Simulation summary

When InAlPSb (space group Pmm2) is calculated with PET-MAD-S 1.6 (machine-learned potential), the average κL at 300 K is 19.29 W/(m K) and the isotopically pure lattice thermal conductivity κ_pure at 300 K, averaged over x, y and z is 19.46 W/(m K).
We ran DFT (PBEsol) on zinc-blende BeTe and found that its average κL at 300 K is 85.43 W/(m K) and its isotopically pure lattice thermal conductivity κ_pure at 300 K, averaged over x, y and z is 176.4 W/(m K).
We ran PET-OMAD-S (machine-learned potential) on In₄As₃Sb (space group P4̄m2) and found that its average κL at 300 K is 9.188 W/(m K), its κL (⊥ c, 300 K) is 9.873 W/(m K), its lattice thermal conductivity parallel to c (300 K) is 7.818 W/(m K) and its isotopically pure lattice thermal conductivity κ_pure at 300 K, averaged over x, y and z is 9.210 W/(m K).
We ran PET-OMat-S (machine-learned potential) on ZnCdS₂ (space group Pmc2₁) and found that its average κL at 300 K is 10.90 W/(m K) and its isotopically pure lattice thermal conductivity κ_pure at 300 K, averaged over x, y and z is 11.44 W/(m K).
We ran PET-MAD-S 1.6 (machine-learned potential) on CaHgF4 (space group P4/nmm) (2 + 2 superlattice) and found that its average κL at 300 K is 2.334 W/(m K), its κL (⊥ c, 300 K) is 2.726 W/(m K), its lattice thermal conductivity parallel to c (300 K) is 1.550 W/(m K) and its isotopically pure lattice thermal conductivity κ_pure at 300 K, averaged over x, y and z is 2.337 W/(m K).
When KInO₂ (space group R3m) is calculated with DFT (PBEsol) (remark: doubtful: two programs disagree under PBEsol), the average κL at 300 K is 9.547 W/(m K) and the isotopically pure lattice thermal conductivity κ_pure at 300 K, averaged over x, y and z is 9.602 W/(m K).